First-principles data

Formula  Symmetry  Functional  Remark  Total spin moment [μB/formula unit]
GeS  P63mc, hexagonal  r2SCAN meta-GGA  -  0.00
Mo6Fe7 mu phase  -  r2SCAN meta-GGA  -  0.00
MnCoSi4  P4/mmm  TASK  other calculations of this phase find no net moment  1.15
ScAlNb2Te6  P3m1  r2SCAN+rVV10  -  0.29
Eu3Pd4P4  Pmmm  r2SCAN meta-GGA  -  20.4
CoFe  Pm-3m, cubic  r2SCAN meta-GGA  -  4.82